{"formula": "CrCs4GeBr12", "sg": "R-3m", "case": "+3% uniaxial strain along [0001], other dimensions held", "xc": "PBEsol+DMFT", "highest long-lived on-site d-electron moment in the paramagnetic (PM) phase [Bohr magnetons]": 3.048, "maximum short-time (τ = 0) d-shell moment [Bohr magnetons]": 3.294}
{"formula": "Ga5Ni2Ti", "sg": "I4/mmm", "xc": "DFT (r2SCAN)", "worst-axis ρ0λ [×10⁻¹⁶ Ω m²]": 37.3}
{"formula": "AlCu2Pt3", "sg": "Cmmm", "xc": "DFT (r2SCAN)", "bulk modulus B0 [GPa]": 212}
{"formula": "fergusonite TaLuO4", "sg": "C2/c", "case": "Ta_Lu center", "xc": "r2SCAN with HSE06 band edges", "zero-phonon line for hole capture in charge state +1 [eV]": 3.99, "Franck–Condon shift for hole capture at charge +1 [eV]": 0.90, "mean phonon energy of the q → q + 1 hole-capture transition with q = +1 [meV]": 74, "S (Huang–Rhys, lower bound) for h⁺ capture at q = +1": 12.2, "classical barrier ΔEb for non-radiative hole capture in the +1 charge state [eV]": 2.64, "peak emission energy Eem for hole capture at charge +1 (if radiative) [eV]": 3.08}
{"formula": "CuCaBaF6", "sg": "Imma", "xc": "hybrid DFT (HSE06)", "calculated VBM–CBM gap [eV]": 4.74}
{"formula": "PaNa7S6", "sg": "R3", "xc": "DFT (r2SCAN)", "mh* (ab plane) [m_0]": 9.5, "mh* along c [m_0]": 7.7}
{"formula": "Li2PtI6", "sg": "R-3", "xc": "hybrid DFT (HSE06)", "calculated VBM–CBM gap [eV]": 1.77}
{"formula": "InNb6V", "sg": "Pm-3", "xc": "DFT (r2SCAN)", "density ρ [g/cm^3]": 8.381, "nearest-neighbor distance averaged over all atoms [angstrom]": 2.619, "a-axis length [angstrom]": 5.233, "average V-site bond length (12 nearest neighbors) [angstrom]": 2.903}
{"formula": "C11H12N4O", "sg": "P-1", "xc": "r2SCAN + SOC", "valence-band spin splitting Δv [meV]": 0.00, "spin-splitting coefficient αVB [eV Å]": 0.00, "energy separation of the spin-split conduction bands [meV]": 0.00, "spin-splitting coefficient α for conduction electrons [eV Å]": 0.00}
{"formula": "amorphous As8Te84Se8", "xc": "r2SCAN+rVV10", "remark": "a learned potential made the glass", "harmonic lattice specific heat CV at 500 K [kJ/(kg K)]": 0.207, "harmonic lattice specific heat CV at 600 K [kJ/(kg K)]": 0.207}
{"formula": "Ti8In3O4Te8", "sg": "P4/mmm", "xc": "DFT (r2SCAN)", "magnetization M [μB/atom]": 0.00}
{"formula": "POF", "sg": "P21", "xc": "r2SCAN+rVV10", "mean force-constant self-term for P [N/m]": 499, "mean force-constant self-term for O [N/m]": 301, "mean force-constant self-term for F [N/m]": 196}
{"formula": "gunningite (ZnSO4·H2O)", "case": "mobile holes (h⁺)", "xc": "r2SCAN + SOC", "Seebeck coefficient α for a doping density of 1e+18/cm³ at 900 K [μV/K]": 789, "Seebeck coefficient α for a doping density of 1e+19/cm³ at 900 K [μV/K]": 591, "Seebeck coefficient α for a doping density of 1e+20/cm³ at 900 K [μV/K]": 394, "Seebeck coefficient α for a doping density of 1e+21/cm³ at 900 K [μV/K]": 203}
{"formula": "C27H34N6RuSi3", "sg": "R3", "xc": "r2SCAN+rVV10", "principal component of the electric field gradient at the ruthenium site [×10²¹ V/m²]": 6.81, "ruthenium electric field gradient (EFG) asymmetry parameter": 0.00, "absolute value of eQV_zz/h at the ruthenium nucleus [MHz]": 75.8, "highest nuclear quadrupole resonance frequency of ruthenium [MHz]": 22.7, "principal component of the electric field gradient at the silicon site [×10²¹ V/m²]": 7.13, "silicon electric field gradient (EFG) asymmetry parameter": 0.51}
{"formula": "CuAu-ordered InCuS2", "xc": "Boltzmann equation in r2SCAN", "off-diagonal fraction κOD/κL at 300 K (BTE, r2SCAN) [%]": 0.68, "ratio of maximum to minimum directional lattice thermal conductivity at 300 K from the Boltzmann transport equation with the r2SCAN functional": 1.17, "r2SCAN BTE phonon thermal conductivity κph in the direction of poorest heat conduction at 300 K [W m-1 K-1]": 8.53, "mode-averaged phonon linewidth normalized by frequency at 300 K with the r2SCAN meta-GGA [%]": 1.8, "avg. lattice thermal conductivity (LTC) at 300 K with the r2SCAN meta-GGA [W m-1 K-1]": 9.49, "measured": "InCuS2 (chalcopyrite, I-42d): thermal conductivity 0.037 W/(cm K)"}
{"formula": "Sn4CoAuPd2", "sg": "P-3m1", "xc": "mBEEF", "mean atomic volume [Å³ per atom]": 19.4}
{"formula": "ScPS4", "sg": "P-1", "xc": "r2SCAN+D3(BJ)", "mean atomic volume [Å³ per atom]": 21.7}
{"formula": "Zr5Fe4Pd", "sg": "P4/mmm", "xc": "DFT (r2SCAN)", "ωp [eV]": 3.69, "rms band velocity at the Fermi level [×10⁵ m/s]": 3.41, "interconnect figure of merit ρλ [×10⁻¹⁶ Ω m²]": 14.6, "min. plasma freq. [eV]": 2.00, "maximum plasma frequency [eV]": 4.30, "ρλ along the most favorable axis [×10⁻¹⁶ Ω m²]": 11.0}
{"formula": "amorphous Al57Si23Mg20 oxide", "xc": "r2SCAN+rVV10", "remark": "a learned potential made the glass; this method failed its lab check; its conductivities tend to be low", "Allen–Feldman thermal conductivity κAF at T = 600 K [W m-1 K-1]": 1.54}
{"formula": "orthorhombic Zr2WO12P2", "case": "Al_Zr center, in the growth that favours it most", "xc": "r2SCAN with HSE06 band edges", "remark": "further charges may be stable", "defect formation energy of the 0 charge state for EF at the valence band edge [eV]": 2.02, "defect formation energy of the -1 charge state for EF at the valence band edge [eV]": 3.83}
{"formula": "MgSnVF6", "sg": "P-31c", "xc": "r2SCAN+U", "valence-band effective DOS at 300 K [cm⁻³]": 8.3e+20, "E(VB) − E(VB−1) in the spin channel of the valence-band maximum [eV]": 0.00, "absolute VBM↑–VBM↓ separation [eV]": 2.45}
{"formula": "2H-BaNiO3", "sg": "P63/mmc", "xc": "r2SCAN+U + SOC", "Seebeck tensor component Saa at 900 K without doping [μV/K]": 475, "intrinsic c-axis thermopower at 900 K [μV/K]": -604}
{"formula": "FeHfSb", "sg": "F-43m", "xc": "DFT (r2SCAN)", "absorptive part of the interband relative permittivity at 3 eV": 16, "absorptive part of the interband relative permittivity at 5 eV": 13}
{"formula": "Fr2SeO3", "sg": "P-3m1", "xc": "r2SCAN+rVV10", "effective mass of electrons [m_0]": 2.50}